First-principles data

Crystal  Symmetry  System  Theory  Remark  γ_el [mJ/(mol K²)]  experiment
orthorhombic CuO3Sr2  Immm  uniaxially strained by -1% along [001]  PBEsol+DMFT  doubtful: the run may have ended in a false, metastable or unconverged electronic or spin state  2.604  -
LiNi5  R32  -  PBEsol+DMFT  -  107.46  -
MgNbPt2  P4/mmm  -  PBEsol+DMFT  -  3.496  -
tetragonal CaPdSn  P4/nmm  in the unit cell of CaNiSn  PBEsol+DMFT  -  4.134  -
tetragonal Ni4Rh  I4/mmm  (110) facet, 3.6 Å thick  PBEsol+DMFT  -  97.60  -
Mn8FeCoGa2  P-1  -  PBEsol+DMFT  -  129.8  -
rhombohedral GaO3Ru  R-3  -  PBEsol+DMFT  -  25.355  -
tetragonal CoCuGe2Sr  I-4m2  -  PBEsol+DMFT  -  17.135  -
trigonal O6TaTi2  P-31m  (11-20) facet, 7.4 Å thick  PBEsol+DMFT  -  28.494  -
monoclinic Br4Mo  C2/m  -  PBEsol+DMFT  -  24.335  -
hexagonal SnTi3  -  uniaxially strained by -0.75% along [0001]  PBEsol+DMFT  -  15.268  -
HfNi5As  P4/mmm  on the lattice of TiNi5As  PBEsol+DMFT  -  9.996  -
tetragonal InIrRh6  P4/mmm  uniaxially strained by +1.5% along [001]  PBEsol+DMFT  -  18.696  -
orthorhombic NbPd3  Fmmm  -  PBEsol+DMFT  -  5.420  -
cubic Au3MoTe4  P-43m  -  PBEsol+DMFT  -  31.488  -
V2AlC MAX phase  P63/mmc  -  PBEsol+DMFT  -  7.272  Sommerfeld coefficient 9.08 mJ/(mol K²) (MAX phase, low-temperature heat capacity)